Computed values

- W2Cs3Br9 (R3m): r2SCAN magnetic moment per formula unit 0.00 μB
- inverse Heusler CoFe2Ge: r2SCAN magnetic moment per formula unit 5.90 μB
- HgSr2SbO6 (Fm-3m): r2SCAN magnetic moment per formula unit 0.00 μB
- Cd4Cr6O13 (I-43m): PBE+U (remark: another spin order may be lower) magnetic moment per formula unit 17.96 μB
- Mn3VTe4 (P63/mmc): r²SCAN+rVV10 magnetic moment per formula unit 0.00 μB
- gaspéite (nickel carbonate): r2SCAN magnetic moment per formula unit 0.00 μB
- RhMnTiSi (F-43m): r2SCAN magnetic moment per formula unit 0.00 μB
- ZrPu3Na4S8 (R-3m): r2SCAN magnetic moment per formula unit 16.0 μB
- CsInSe2 (I4/mcm): r²SCANh magnetic moment per formula unit 0.00 μB
- double perovskite tricalcium tungstate: r2SCAN magnetic moment per formula unit 0.00 μB
- Ni3Gd2Si5 (Ibam): r2SCAN magnetic moment per formula unit 0.00 μB
- PtCo2SiGe (Amm2): LDA magnetic moment per formula unit 0.00 μB